According to r²SCAN, MoMn2Al5 [No. 139] (uniaxial strain ∥ [100]: -1.5%) has a volume of 14.1 Å3/atom. According to r²SCAN, the (110) face of A15 trimolybdenum silicide has a surface energy σ of 2.77 J/m^2. According to r²SCAN, K2Ni3Se4 [No. 70] has a shear modulus G of 11.1 GPa, an elastic modulus of 29.3 GPa, a ν of 0.32, a density of 4.51 g/cm³, a bulk modulus of 22.5 GPa and a Ranganathan–Ostoja-Starzewski anisotropy index of 1.1. According to HSE, L12 TiAl3 [Pm-3m] (+1.5% shear strain between [110] and [001]) has a N(E) within ~0.2 eV of EF of 0.493 states/eV per atom, a mean Fermi velocity ⟨vF⟩ of 5.813 10⁵ m/s, an energy difference ΔE with respect to the unstrained lattice of 0.830 meV atom⁻¹ and a shear stress component of 1.193 GPa. At the r2SCAN+U+rVV10 level, V3SBr4Cl3 [No. 8] shows a mh* along c of 4.1 m_0, a b-axis hole effective mass of 11 m_0 and an effective hole mass mh along the reciprocal axis a* of 33 m_0. According to r2SCAN+rVV10, P42/mnm TaO2(100) on R-3m Bi2Te3(0001) has a d_min (film–substrate) of 3.29 Å. At the r²SCAN level, LuNiZn4 [No. 216] shows a volume of 15.1 Å3/atom. According to r²SCAN, YbBi2O4I [No. 123] has a largest sphere-integrated spin magnetisation of 0.90 μB. According to r2SCAN+rVV10, Cu2AgP2 [P1] has a total magnetic moment per atom of 0.00 μB per atom. At the r2SCAN+SOC level, Ba2Bi2O2Se3 [C2/m] (remark: The undoped crystal's own electrons and holes change the coefficient by 10 μV/K or more up to 10¹⁸ per cm³ at 900 K, and the second set's often at heavier doping and lower temperature too. Those values hang on the gap, and on giving electrons and holes the same relaxation time. r2SCAN usually makes a gap too narrow. HSE06 gives these bands a gap of 1.42 eV) shows a S_undoped(600 K) with DOS scattering of 441 μV/K and a S_undoped(900 K) with DOS scattering of 120 μV/K. At the r2SCAN+rVV10 with HSE06 band edges level, antisite zinc on the selenium sublattice (ZnSe) in MgZnSe2 [No. 26] (Wyckoff site 2b, x = 0.5, y = 0.34, z = 0.87, growth conditions minimizing the defect formation energy) (remark: further charges may be stable) shows a formation energy in the +2 charge state with the Fermi level at the valence band maximum of 0.04 eV, a formation energy in the +1 charge state with the Fermi level at the valence band maximum of 1.43 eV, a formation energy in the 0 charge state with the Fermi level at the valence band maximum of 3.35 eV, a formation energy in the -1 charge state with the Fermi level at the valence band maximum of 6.06 eV, a formation energy in the -2 charge state with the Fermi level at the valence band maximum of 9.41 eV and a formation energy in the -3 charge state with the Fermi level at the valence band maximum of 13.03 eV. At the r²SCAN level, YScSe2 [No. 160] shows a formation energy of -1.86 eV per atom.